RbCoGe<sub>2</sub>O<sub>6</sub> in P-31m
functional: HSE06
calculated min. direct gap: 5.04 eV